formula, symmetry, functional, remark, result
"Se-As glass (12 at.% As, balance Se)", -, r2SCAN+rVV10, a learned potential made the glass, specific heat capacity in the harmonic approximation at 100 K 0.230 kJ/(kg K); specific heat capacity in the harmonic approximation at 150 K 0.269 kJ/(kg K); specific heat capacity in the harmonic approximation at 200 K 0.287 kJ/(kg K); specific heat capacity in the harmonic approximation at 250 K 0.297 kJ/(kg K); specific heat capacity in the harmonic approximation at 300 K 0.303 kJ/(kg K); specific heat capacity in the harmonic approximation at 400 K 0.309 kJ/(kg K)
SnIn2Te, I-42d, SevenNet-l3i5 (machine-learned potential), -, lowest zone-center optical phonon frequency (negative if imaginary) 24.00 1/cm